Calculations on orthorhombic Ca2 O3 Ta1 (Immm, #71) (at p = 12 GPa) with mBEEF yield an electronic density of states near the Fermi level (within about 0.2 eV) of 0.367 states/eV per atom.